DFT results

CdS (110) [F-43m] with a Ge (110) [Fd-3m] overlayer was studied in r2SCAN+rVV10 with HSE06 band edges (remark: this method missed its lab check), where its conduction-band offset (film minus the substrate) equals 0.38 eV. Experiment gives the interface of Ge with CdS a conduction band offset of 0 eV (in size, amorphous Ge on cleaved CdS, photoemission).
C10H8N4O2 (P2_1/c, no. 14) was studied in r2SCAN+rVV10, where its distance to the convex hull equals 374 meV/atom, its cohesive energy equals 5.04 eV per atom and its ρ equals 1.51 g/cm^3.
Cu2AuGe (Pnma, no. 62) was studied in r2SCAN, where its average Bader volume of Cu equals 12.0 Å^3, its average Bader volume of Au equals 19.2 Å^3 and its average Bader volume of Ge equals 15.1 Å^3.
ScMnFe (011) (Imma, no. 74) (terminated by a half-occupied layer of Fe, with Sc beneath) was studied in r2SCAN, where its surface energy γ equals 1.91 J m-2.
Bi3SbSe3 (P2_1/m, no. 11) was studied in r2SCAN+rVV10, where its shear modulus of elasticity equals 15.8 GPa, its E-modulus equals 39.5 GPa, its negative ratio of transverse to axial strain equals 0.25, its ρ equals 7.31 g/cm^3, its bulk modulus B equals 21.8 GPa and its universal anisotropy factor A_U equals 5.5.
Zn8Ge (I4/mmm) was studied in r2SCAN, where its ΔH_f equals 0.10 eV per atom.
SrPdSnGe2 (I4mm, no. 107) was studied in r2SCAN, where its Fermi-level DOS projected onto Sr 4d orbitals (per eV per Sr atom) equals 0.19, its Fermi-level DOS projected onto Pd 4d orbitals (per eV per Pd atom) equals 0.21, its Fermi-level DOS projected onto Sn 5s orbitals (per eV per Sn atom) equals 0.039, its Fermi-level DOS projected onto Sn 5p orbitals (per eV per Sn atom) equals 0.30, its Fermi-level DOS projected onto Ge 4s orbitals (per eV per Ge atom) equals 0.059 and its Fermi-level DOS projected onto Ge 4p orbitals (per eV per Ge atom) equals 0.38.
Within r2SCAN+rVV10, the (001) surface of C13H10CdFNO5 (P-1) (ending in H over CHF, 2 C and 2 C, from the bulk band edges) is found to have a surface ionization potential of 6.21 eV.
A Ta_In center in wolframite InTaO4 (in the growth limit that most favours this defect) was studied in r2SCAN with HSE06 band edges, where its formation energy at the VBM for charge state +2 equals -6.98 eV, its formation energy at the VBM for charge state +1 equals -2.57 eV, its formation energy at the VBM for charge state 0 equals 2.24 eV and its formation energy at the VBM for charge state -1 equals 7.76 eV.
Within r2SCAN, BaOsF6 (R-3, no. 148) is found to have a m* of holes parallel to the (001) plane of 17 m0 and a hole effective mass along the c axis of 30 m0.
Within r2SCAN+rVV10, Rb2PbI2F2 (I4/mmm, no. 139) is found to have an effective mass of conduction electrons within the a–b plane of 0.66 m0 and an effective mass of electrons along the crystallographic c axis of 1.5 m0.
Within r2SCAN with HSE06's shift, a-Ta25.6Si3.5O70.9 (remark: a learned potential made the glass) is found to have a computed band gap energy by the Tauc method of 4.742 eV and an index of refraction at 633 nm of 2.039.
Within r2SCAN+U+rVV10, InCrF3 (P-1) is found to have a principal EFG component V_zz at the In site of -15.8 ×10²¹ V/m², an EFG asymmetry (In) of 0.09, a size of the In NMR quadrupolar coupling C_Q of 296 MHz, a frequency of the uppermost In NQR line of 49.2 MHz, a principal EFG component V_zz at the Cr site of 1.83 ×10²¹ V/m² and an EFG asymmetry (Cr) of 0.20.
Within r2SCAN, Hf4Ni (I4/m, no. 87) (pressure: 6 GPa) is found to have a lowest optical-branch frequency at the BZ center (negative for an imaginary mode) of 41.35 cm-1.
Within r2SCAN+rVV10, MgAl2Se4 (R-3m, no. 166) (T/K = 600) is found to have a median mean free path Λ of thermal energy carriers of 19 nm, a thermal-conductivity-weighted median phonon group velocity of 2.2 km/s and a median relaxation time of heat-carrying phonons of 7.3 ps.
Rb6MgBr8 (Fm-3m, no. 225) was studied in r2SCAN+rVV10 shifted to the HSE06 gap, where its E_onset (direct absorption, α = 10/μm) equals 6.46 eV, its direct optical absorption coefficient α at λ = 589 nm equals 0.00 per μm and its theoretical maximum power conversion efficiency of a 0.5 μm thick solar cell from direct absorption equals 0.0 %.